DFT results

Within r2SCAN+rVV10, monolayer Sb2Te3 on TaN(100) (remark: the sheet didn't stay whole) is found to have a contact work function of 3.09 eV.